Simulation summary

| compound | space group | method | remark | net moment per formula unit [μB] |
|---|---|---|---|---|
| Mg$_{8}$Cd$_{7}$Sn$_{16}$GeP$_{32}$ | P1, No. 1 | HSEsol | - | 0.00 |
| CdB$_{2}$O$_{4}$ | I$\bar{4}$, No. 82 | hybrid DFT (HSE06) | - | 0.00 |
| Ba$_{2}$MnZn$_{2}$P$_{2}$O$_{2}$ | I4/mmm, No. 139 | hybrid DFT (HSE06) | other calculations of this phase find no net moment | 4.93 |
| ZrC$_{2}$O$_{6}$ | P$\bar{1}$, No. 2 | r2SCAN+rVV10 | - | 0.00 |
| MnP-type IrSi | Pnma, No. 62 | DFT (LDA) | - | 0.00 |
| CrTa$_{3}$(PO$_{4}$)$_{6}$ | R3, No. 146 | r2SCAN+U | - | 3.00 |
| Li$_{4}$Pa$_{3}$ZrSe$_{8}$ | R$\bar{3}$m, No. 166 | DFT (r2SCAN) | - | 0.00 |
| (NF$_{4}$)(BF$_{4}$) | P$\bar{4}$3m, No. 215 | optB86b-vdW | - | 0.00 |